GGA-PBEsol gives Au substituting for Co (next to 2 Co, 4 Fe and 6 Ni) in Fe2Co3Ni3 in P-4m2 (1 in 12) a density of states within about 0.4 eV of the Fermi level of 0.863 states/eV per atom, a net spin moment of the cell of 46.12 μB and a largest spin moment on one atom of 2.725 μB. GGA-PBEsol gives a neutral barium monovacancy (V_{Ba}) in hexagonal CoBaO₃ (supercell size: 30 atoms) a density of states within about 0.4 eV of the Fermi level of 0.429 states/eV per atom, a spin polarisation near the Fermi level of -71.35 %, a net spin moment of the cell of 8.001 μB and a largest spin moment on one atom of 0.944 μB. PBE+D3(BJ) predicts that AuAlGa in F-43m (1 + 1 superlattice) has a density of states within about 0.4 eV of the Fermi level of 0.292 states/eV per atom, a Drude plasma energy (mean over directions) of 7.832 eV and a resistivity times mean free path, ρλ (mean over directions) of 10.05 10⁻¹⁶ Ω m². LAK predicts that hcp Cd has a density of states within about 0.4 eV of the Fermi level of 0.234 states/eV per atom. LAK gives a neutral copper monovacancy (V_{Cu}) in Al₆CuPt₂ in P3̄m1, no. 164 (supercell size: 36 atoms) (remark: doubtful) a density of states within about 0.4 eV of the Fermi level of 0.315 states/eV per atom. optB86b-vdW gives AlTaTiC in P3̄m1, no. 164 a density of states within about 0.4 eV of the Fermi level of 0.331 states/eV per atom. GGA-PBEsol predicts that HfTiC2 in P4/mmm has a density of states within about 0.4 eV of the Fermi level of 0.162 states/eV per atom, a shear modulus (Hill average) of 184.7 GPa, a Young's modulus (Hill average) of 446.3 GPa, a highest zone-centre vibration of the computed cell of 653.8 cm⁻¹, an energy of mixing from TiC and HfC in the Fm-3m structure of 66.83 meV/atom and a Poisson's ratio (Hill average) of 0.208. AM05 predicts that Pd₄CaSrP₄ in Cmmm, no. 65 has a density of states within about 0.4 eV of the Fermi level of 0.368 states/eV per atom and an energy of mixing from SrPd2P2 and CaPd2P2 in the I4/mmm structure of 3.261 meV/atom. GGA-PBE gives SnSi₂CGe₂ in Imm2, no. 44 a density of states within about 0.4 eV of the Fermi level of 0.204 states/eV per atom. rVV10 predicts that Re₃WSe₅Te₃ in P3m1, no. 156 has a density of states within about 0.4 eV of the Fermi level of 0.649 states/eV per atom, a spin polarisation near the Fermi level of 16.27 % and a largest spin moment on one atom of 0.397 μB. GGA-PBE gives Ta substituting for Zr (site 1 of 2) in HfZr2TiN4 in R3m (12.5% Ta) a density of states within about 0.4 eV of the Fermi level of 0.354 states/eV per atom. GGA-PBE gives ZrTiNbN3 in I4mm (under -1% of biaxial strain in the (001) plane) a density of states within about 0.4 eV of the Fermi level of 0.397 states/eV per atom.